First-principles data

At the r2SCAN level, LuYO4 [Cm] (at 600 K) shows a cubic-to-harmonic force ratio in percent at classical thermal displacements of 25, a percentage contribution of four-phonon processes to the scattering of heat-carrying phonons of 6 and a coherences' conductivity κ_C as a percentage of total lattice thermal conductivity of 4. According to r2SCAN, MnScGaS4 [Pnma] (at 300 K) has a cubic-to-harmonic force ratio in percent at classical thermal displacements of 19, a percentage contribution of four-phonon processes to the scattering of heat-carrying phonons of 9 and a coherences' conductivity κ_C as a percentage of total lattice thermal conductivity of 12. At the r²SCAN+rVV10 level, SnMnCu2Te3S [Cm] (at 300 K) shows a cubic-to-harmonic force ratio in percent at classical thermal displacements of 24, a percentage contribution of four-phonon processes to the scattering of heat-carrying phonons of 17 and a coherences' conductivity κ_C as a percentage of total lattice thermal conductivity of 1. According to r²SCAN+U, YCr(BO3)2 [R-3] (at 300 K) has a cubic-to-harmonic force ratio in percent at classical thermal displacements of 13, a percentage contribution of four-phonon processes to the scattering of heat-carrying phonons of 4 and a coherences' conductivity κ_C as a percentage of total lattice thermal conductivity of 3. At the r2SCAN level, Zn2SrO3 [Immm] (at 300 K) shows a cubic-to-harmonic force ratio in percent at classical thermal displacements of 19, a percentage contribution of four-phonon processes to the scattering of heat-carrying phonons of 11 and a coherences' conductivity κ_C as a percentage of total lattice thermal conductivity of 10. According to r2SCAN, VCa2O4Cl [Pbcm] (at 600 K) has a cubic-to-harmonic force ratio in percent at classical thermal displacements of 22, a percentage contribution of four-phonon processes to the scattering of heat-carrying phonons of 21 and a coherences' conductivity κ_C as a percentage of total lattice thermal conductivity of 47. According to r2SCAN, InMg2AgS4 [Cm] (at 300 K) has a cubic-to-harmonic force ratio in percent at classical thermal displacements of 23, a percentage contribution of four-phonon processes to the scattering of heat-carrying phonons of 25 and a coherences' conductivity κ_C as a percentage of total lattice thermal conductivity of 7. At the r2SCAN level, Ba2Ge [Pnma] (at 600 K) shows a cubic-to-harmonic force ratio in percent at classical thermal displacements of 30, a percentage contribution of four-phonon processes to the scattering of heat-carrying phonons of 17 and a coherences' conductivity κ_C as a percentage of total lattice thermal conductivity of 32. According to r2SCAN, Mg3NF3 [Pm-3m] (at 300 K) has a cubic-to-harmonic force ratio in percent at classical thermal displacements of 14, a percentage contribution of four-phonon processes to the scattering of heat-carrying phonons of 16 and a coherences' conductivity κ_C as a percentage of total lattice thermal conductivity of 3. According to r2SCAN, GaMnY3S7 [P6_3] (at 300 K) has a cubic-to-harmonic force ratio in percent at classical thermal displacements of 18, a percentage contribution of four-phonon processes to the scattering of heat-carrying phonons of 5 and a coherences' conductivity κ_C as a percentage of total lattice thermal conductivity of 14. According to r2SCAN, MnMg2CaSe4 [I4/mmm] (at 300 K) has a cubic-to-harmonic force ratio in percent at classical thermal displacements of 21, a percentage contribution of four-phonon processes to the scattering of heat-carrying phonons of 23 and a coherences' conductivity κ_C as a percentage of total lattice thermal conductivity of 15. According to r2SCAN, Sr3PtO6 [R-3] (at 300 K) has a cubic-to-harmonic force ratio in percent at classical thermal displacements of 16, a percentage contribution of four-phonon processes to the scattering of heat-carrying phonons of 4 and a coherences' conductivity κ_C as a percentage of total lattice thermal conductivity of 6. At the r²SCAN+rVV10 level, PtBa3Se2 [Immm] (at 300 K) shows a cubic-to-harmonic force ratio in percent at classical thermal displacements of 20, a percentage contribution of four-phonon processes to the scattering of heat-carrying phonons of 12 and a coherences' conductivity κ_C as a percentage of total lattice thermal conductivity of 3. At the r2SCAN level, LiNbO3-type ZnTiO3 [R3c] (at 600 K) shows a cubic-to-harmonic force ratio in percent at classical thermal displacements of 22, a percentage contribution of four-phonon processes to the scattering of heat-carrying phonons of 18 and a coherences' conductivity κ_C as a percentage of total lattice thermal conductivity of 30. At the r2SCAN level, Ta2ZnO6 [Pbcn] (at 300 K) shows a cubic-to-harmonic force ratio in percent at classical thermal displacements of 14, a percentage contribution of four-phonon processes to the scattering of heat-carrying phonons of 9 and a coherences' conductivity κ_C as a percentage of total lattice thermal conductivity of 20. According to r2SCAN, AlGd3O6 [Cmc2_1] (at 600 K) has a cubic-to-harmonic force ratio in percent at classical thermal displacements of 22, a percentage contribution of four-phonon processes to the scattering of heat-carrying phonons of 12 and a coherences' conductivity κ_C as a percentage of total lattice thermal conductivity of 21. At the r2SCAN level, CuZn2P2O8 [P-1] (at 600 K) shows a cubic-to-harmonic force ratio in percent at classical thermal displacements of 20, a percentage contribution of four-phonon processes to the scattering of heat-carrying phonons of 13 and a coherences' conductivity κ_C as a percentage of total lattice thermal conductivity of 13. According to r²SCAN+U, NiMg3O4 [Cmmm] (at 300 K) has a cubic-to-harmonic force ratio in percent at classical thermal displacements of 14, a percentage contribution of four-phonon processes to the scattering of heat-carrying phonons of 7 and a coherences' conductivity κ_C as a percentage of total lattice thermal conductivity of 2. At the r²SCAN+U level, Cr3NaO8 [C2/m] (at 300 K) shows a cubic-to-harmonic force ratio in percent at classical thermal displacements of 14, a percentage contribution of four-phonon processes to the scattering of heat-carrying phonons of 23 and a coherences' conductivity κ_C as a percentage of total lattice thermal conductivity of 14. According to r2SCAN, Mg2ZnSb2 [Ibam] (at 300 K) has a cubic-to-harmonic force ratio in percent at classical thermal displacements of 26, a percentage contribution of four-phonon processes to the scattering of heat-carrying phonons of 14 and a coherences' conductivity κ_C as a percentage of total lattice thermal conductivity of 15. According to r²SCAN+rVV10, Sr6TeSe5 [C2/m] (at 600 K) has a cubic-to-harmonic force ratio in percent at classical thermal displacements of 27 and a percentage contribution of four-phonon processes to the scattering of heat-carrying phonons of 19. According to r2SCAN, Sc4N2Se3 [C2/m] (at 300 K) has a cubic-to-harmonic force ratio in percent at classical thermal displacements of 15, a percentage contribution of four-phonon processes to the scattering of heat-carrying phonons of 11 and a coherences' conductivity κ_C as a percentage of total lattice thermal conductivity of 4. According to r2SCAN, CoI2O6 [P2_1] (at 600 K) has a cubic-to-harmonic force ratio in percent at classical thermal displacements of 23, a percentage contribution of four-phonon processes to the scattering of heat-carrying phonons of 16 and a coherences' conductivity κ_C as a percentage of total lattice thermal conductivity of 34. According to r²SCAN+U, double perovskite PtCoLa2O6 (at 600 K) has a cubic-to-harmonic force ratio in percent at classical thermal displacements of 24, a percentage contribution of four-phonon processes to the scattering of heat-carrying phonons of 10 and a coherences' conductivity κ_C as a percentage of total lattice thermal conductivity of 21.